Within DFT-r2SCAN, a neutral vacant Sc site in Sc₂C (P3̄m1) (scandium-rich environment) is found to have a unrelaxed formation energy of 4.80 eV and a change of net moment of 2.1 μB.

Within DFT-r2SCAN, a neutral vacant Zn site in Zn₂SnGeN₄ (I4̄) (Wyckoff position 2c at (0, 0.5, 0.25), Zn-rich limit) is found to have a unrelaxed formation energy of 5.64 eV and a change of net moment of 2 μB.

A neutral vacant Ta site in Sr₂LaTa₃O₁₁ (Immm) (4i site at (0, 0, 0.14), Ta-rich conditions) was studied in DFT-r2SCAN, where its unrelaxed formation energy equals 20.06 eV and its change of net moment equals 1 μB.

Within DFT-r2SCAN, a neutral O vacancy in gamma-TeO2 (P212121) (site 4a at 0.17 0.25 0.22, O-rich) is found to have a unrelaxed formation energy of 2.95 eV and a change of net moment of 0.0 μB.

Within r2SCAN+U, a neutral vacant P site in Cr₃(PO₄)₂ (P2₁/c) (phosphorus-rich environment) is found to have a unrelaxed formation energy of 13.53 eV and a change of net moment of 1 μB.

Within DFT-r2SCAN, a neutral vacant Al site in Sc₃Al (P6₃/mmc) (aluminum-rich environment) is found to have a unrelaxed formation energy of 3.53 eV and a change of net moment of 2.6 μB.

A neutral vacant Ge site in CuGeO₃ (R3̄) (germanium-rich environment) was studied in DFT-r2SCAN, where its unrelaxed formation energy equals 11.22 eV.

A neutral vacant Ag site in Ag₂InBSe₄ (I4̄) (Wyckoff position 2c at (0, 0.5, 0.25), Ag-rich limit) was studied in DFT-r2SCAN, where its unrelaxed formation energy equals 0.72 eV.

A neutral O vacancy in La6MoO12 (R-3) (site 18f at 0.04 0.18 0.89, O-rich) was studied in DFT-r2SCAN, where its unrelaxed formation energy equals 5.70 eV and its change of net moment equals 2 μB.

A neutral vacant O site in Ba₃Ga₃NbSi₂O₁₄ (P321) (Wyckoff position 6g (0.11, 0.89, 0.77), O-rich limit) was studied in DFT-r2SCAN, where its unrelaxed formation energy equals 5.59 eV and its change of net moment equals 0.0 μB.

A neutral vacant Au site in Tb₂Au₂In (P4/mbm) (gold-rich environment) was studied in DFT-r2SCAN, where its unrelaxed formation energy equals 1.93 eV.

Within DFT-r2SCAN, a neutral vacant Sb site in Ni₂HfSb (P6₃/mmc) (antimony-rich environment) is found to have a unrelaxed formation energy of 3.33 eV.

Within DFT-r2SCAN, a neutral vacant S site in CuZn₂AlS₄ (I4̄2m) (sulfur-rich environment) is found to have a unrelaxed formation energy of 4.65 eV and a change of net moment of 0.0 μB.

Within DFT-r2SCAN, a neutral vacant Ba site in Ba₂ZnO₃ (C2/c) (8f site at (0.23, 0.21, 0.35), Ba-rich conditions) is found to have a unrelaxed formation energy of 8.67 eV and a change of net moment of 2 μB.

Within DFT-r2SCAN, a neutral vacant Al site in Al₄B₆O₁₅ (R3) (Wyck. 9b, frac. coords. 0.02 0.77 0.06, Al-rich environment) is found to have a unrelaxed formation energy of 14.51 eV and a change of net moment of 1 μB.

A neutral vacant Sn site in Cu₂ZrSn (P6₃/mmc) (tin-rich environment) was studied in DFT-r2SCAN, where its unrelaxed formation energy equals 2.61 eV.